Calculated properties

Sr<sub>2</sub>Pd<sub>12</sub>Si<sub>7</sub> in P-6, #174 / r²SCAN / unscreened intraband plasma energy 2.75 eV / lowest of the three principal unscreened plasma energies 2.44 eV / lowest volume plasmon energy E<sub>p</sub> 16.27 eV / −ε<sub>1</sub>/ε<sub>2</sub> at 633 nm 0.38 / solar energy absorption of an opaque layer 40 % / luminous transmittance of a 10 nm thick film 31 %
NbMo<sub>4</sub>Cr in P4/mmm, #123 / r²SCAN / unscreened intraband plasma energy 6.02 eV / lowest of the three principal unscreened plasma energies 5.53 eV / lowest volume plasmon energy E<sub>p</sub> 11.07 eV / −ε<sub>1</sub>/ε<sub>2</sub> at 633 nm 0.08 / solar energy absorption of an opaque layer 34 % / luminous transmittance of a 10 nm thick film 14 %